Simulation summary

r2SCAN+rVV10 predicts that the mercury vanadium telluride HgV4Te8 (F-43m) has a magnetization of 0.21 T. r2SCAN gives the (010) facet of Co-Ga-Al compound CoGaAl2 (Cmcm) (top layer Ga, then 2 Al) a sphere-integrated magnetisation of the outermost cobalt atoms of 0.73 Bohr magnetons. r2SCAN predicts that the scandium tungsten silicide ScWSi (Pnma) has a modulus of rigidity of 101 GPa and a Young's modulus (Y) of 251 GPa. r2SCAN predicts that Li2S2 (P42/mnm) has an n-type DOS effective mass of 1.6 m₀, a conduction band effective density of states N_c at 300 K of 5.2e+19 cm⁻³, a ΔE to next CB of 0.85 eV, a hole effective mass of 1.0 m₀, a m_h* (DOS) of 4.0 m₀ and an effective density of states in the valence band at 300 K of 2e+20 cm⁻³.